Calculated properties

DFT-r2SCAN run on tetragonal rubidium silver mercury telluride (RbAgHgTe2) (space group I-4m2) finished: theoretical density = 6.59 g/cm³, energy above the lowest-energy combination of other phases = 27 meV per atom, cohesive energy = 2.26 eV/atom